rocksalt SnAs (Fm-3m, cubic) was studied in PBE, where its cell volume equals 199.3 Å³ and its number of atoms in the cell equals 8. Within r2SCAN, TaNb2Au (Cmmm) is found to have a cell volume V (Z = 2) of 141.8 Å³. Within HSE06, SrTaSbO6 (P312, trigonal) is found to have a cell volume V of 131.4 Å³ and a number of formula units Z of 1. Within r2SCAN, SrCu4Sn12 (Im-3) is found to have a unit cell volume (34 atoms) of 822.8 Å³ and a volume per atom of 24.20 Å³. Within MACE-MPA-0 (machine-learned potential), IrPtNi3Al5 (P4mm, tetragonal) is found to have a volume of the conventional unit cell of 128.7 Å³ and a number of formula units Z of 1. Within PET-OMat-S (machine-learned potential), Cd3ZnSe2Te2 (Cm, monoclinic) is found to have a volume of the unit cell (16 atoms) of 499.6 Å³. AuAl (P4/nmm, tetragonal) was studied in PET-OMAD-S (machine-learned potential), where its volume of the unit cell (Z = 2) equals 65.54 Å³. Li2Zn2PN (P-4m2, tetragonal) was studied in PBEsol, where its unit-cell volume equals 74.21 Å³ and its number of formula units Z equals 1. Within PBEsol, δ-MoN (P6_3mc, hexagonal) is found to have a volume of the conventional unit cell (Z = 8) of 156.9 Å³. SnCdSSe (P2/m) was studied in MS-B86bl, where its volume of the conventional unit cell equals 193.5 Å³ and its number of atoms in the cell equals 8. Within PBE+D3(BJ), Sn2S3Se (Pm, monoclinic) is found to have a cell volume of 280.8 Å³, a number of formula units Z of 2 and a volume per atom of 23.40 Å³. YAuSi (P-62m, hexagonal) was studied in HSE06, where its unit cell volume equals 176.0 Å³ and its number of atoms in the cell equals 9. Within r2SCAN+rVV10, C17H16ClNO2 (P-1, triclinic) is found to have a cell volume (74 atoms) of 711.1 Å³. Within LDA, HgCoS2 (P6_3/mmc, hexagonal) is found to have a cell volume of 137.6 Å³ and a number of atoms in the cell of 8. YAB (YAl3(BO3)4) (R32, rhombohedral) was studied in r2SCAN+rVV10, where its unit cell volume (hexagonal axes) equals 536.4 Å³ and its number of formula units Z equals 3. Sr2Ca3Ir2 (C2/m, monoclinic) was studied in PBEsol, where its unit-cell volume (Z = 2) equals 392.9 Å³. Within PBEsol, Hf2CrCN2 (I4/mmm) (remark: not the ground state) is found to have a volume of the conventional unit cell (Z = 2) of 129.4 Å³ and a volume per atom of 10.78 Å³. Zr3PdPtNiAl3 (P-6, hexagonal) was studied in MS0, where its unit cell volume (9 atoms) equals 152.8 Å³. FePt6Au (P4/mmm) was studied in LDA, where its unit-cell volume (Z = 1) equals 116.6 Å³. Within r2SCAN+U, LiMnO2 (I4_1/a, tetragonal) is found to have a cell volume (32 atoms) of 294.1 Å³. Within r2SCAN, CrNbF6 (I4/mmm, tetragonal) is found to have a conventional cell volume of 273.6 Å³ and a number of atoms in the cell of 16. Within HSE06, NaBeSb (P6_3/mmc, hexagonal) is found to have a volume of the conventional unit cell (6 atoms) of 138.8 Å³. Within PBEsol, TiTaNi2Si2 (Amm2, orthorhombic) is found to have a volume of the conventional unit cell (Z = 2) of 160.3 Å³ and a volume per atom of 13.36 Å³. Within r2SCAN, Ta2Ru5As (Pbam) is found to have a volume of the conventional unit cell (Z = 2) of 232.6 Å³. CaSnN2 (Fdd2, orthorhombic) was studied in r2SCAN+rVV10, where its cell volume (32 atoms) equals 466.2 Å³ and its volume per atom equals 14.57 Å³. Within PET-OMAD-S (machine-learned potential), CdMg2S3 (I-4m2, tetragonal) is found to have a unit-cell volume (Z = 2) of 278.9 Å³. SrCaSnO4 (Pmc2_1, orthorhombic) was studied in PBEsol+D3, where its unit-cell volume equals 193.1 Å³ and its number of atoms in the cell equals 14. CaCu5-type SrCu5 was studied in PET-OMAD-S (machine-learned potential), where its cell volume V (6 atoms) equals 91.82 Å³. Within optB88-vdW, SiO2 (C222_1, orthorhombic) is found to have a volume of the conventional unit cell (Z = 8) of 342.1 Å³. YNb2Si2 (P4/mbm, tetragonal) was studied in r2SCAN, where its unit cell volume equals 366.2 Å³ and its number of formula units Z equals 4. Within r2SCAN+rVV10, NbWS4 (Pm, monoclinic) is found to have a cell volume V (Z = 1) of 112.1 Å³. Within r2SCAN, Ca5Ag4Ga (P4/mmm, tetragonal) is found to have a cell volume of 248.8 Å³, a number of atoms in the cell of 10 and a volume per atom of 24.88 Å³.